Calculated properties

Compound  Space group  Case  Method  MC-simulated electron mobility μ_n along the applied field [cm2/V·s]
Cu2Si3B2S10  C222  bands: hse06, direction: fastest, kelvin: 300, field: 20, length: 50  ensemble Monte Carlo (on r2SCAN's valleys corrected by HSE06)  170